formula, space group, theory, remark, result, experimental value
Pd2C, "Pmmn, #59", r²SCAN, -, theoretical density 9.57 g/cm³; decomposition energy ΔE_d (compound minus competing phases) 84 meV/atom; E_coh per atom 5.19 eV/atom; N(E_F) 1.11 per eV per atom, -
BiSnCu2Au2, "Cmmm, #65", r²SCAN, -, theoretical density 12.22 g/cm³; mean nearest-neighbour distance 2.700 Å; cell parameter a 6.002 Å; length of lattice vector b 12.68 Å; c-axis lattice parameter 6.059 Å, -
D019 Ni3Zr, "P63/mmc, #194", PBEsol, -, theoretical density 8.79 g/cm³; decomposition energy ΔE_d (compound minus competing phases) -32 meV/atom; N(E_F) 0.35 per eV per atom, density 8.3 g/cm³
RuBe6Hg32SbSe40, "P2, #3", r2SCAN+rVV10, -, theoretical density 7.68 g/cm³; decomposition energy ΔE_d (compound minus competing phases) 81 meV/atom; E_coh per atom 2.34 eV/atom; N(E_F) 0.05 per eV per atom, -
Nb3UO10, "Fddd, #70", r2SCAN+U, -, theoretical density 5.91 g/cm³, -
amorphous Ge35Si26Se39, -, r2SCAN+rVV10, a learned potential made the glass, mass per unit volume 4.11 g/cm³, -
Fe14MnSi, "Cmmm, #65", r²SCAN, -, theoretical density 7.66 g/cm³, -
La4FeIn, Immm, r²SCAN, -, theoretical density 6.61 g/cm³, -